Calculated properties

lanthanum magnesium palladium germanide LaMgPdGe$_{2}$ (I$\bar{4}$m2, no. 119) by DFT (r2SCAN) => magnitude of C$_{Q}$(Mg) 2.21 MHz, highest Mg NQR frequency 0.664 MHz, zz component of the Pd electric-field-gradient tensor in its principal axis system -1.88 ×10²¹ V/m², palladium electric field gradient (EFG) asymmetry parameter 0.00, magnitude of C$_{Q}$(Pd) 30.0 MHz, highest Pd NQR frequency 8.99 MHz
lanthanum palladium silver germanide La$_{2}$Pd$_{3}$AgGe$_{4}$ (P$\bar{4}$m2, no. 115) by DFT (r2SCAN) => abs. cross section per particle volume (small sphere in water, 400–700 nm) 23 μm²/μm³, abs. cross section per particle volume (small sphere in water, 700–1350 nm) 7.0 μm²/μm³
AuAsTe (Cm), (010) surface, 6.0 Å film by hybrid DFT (HSE06) (remark: doubtful: it includes the strain energy of another functional's geometry) => E$_{surf}$ 0.29 J/m^2
Cs2MnF5 (P4/mmm) by DFT (r2SCAN) => calculated E$_{g}$ (direct) 1.57 eV
Hf$_{5}$Ir intermetallic (C2/m, no. 12) by hybrid DFT (HSE06) => volume per atom 20.9 Å^3/atom
CaIn$_{4}$Pb$_{5}$ intermetallic (P4/mmm, no. 123), (113) surface by DFT (r2SCAN) => work function Φ 3.79 eV
γ-Li$_{3}$PS$_{4}$ by DFT (r2SCAN) => peak center of the strongest Raman line 420 1/cm, % of total integrated Raman intensity in the dominant peak 34, Raman efficiency dS/dΩ of the most intense line 290 ×10⁻⁹ per cm per sr, summed Raman efficiency ΣS_i (all peaks) 860 ×10⁻⁹ per cm per sr, ⟨ε$_{∞}$⟩ 3.86
calcium silver tin sulfide CaAgSn$_{2}$S$_{4}$ (P2/m, no. 10) by DFT (r2SCAN) => hyperbolic spectral bandwidth Δ(ħω) 0.00 eV, average imaginary part of the interband relative permittivity (800–2500 nm) 5.3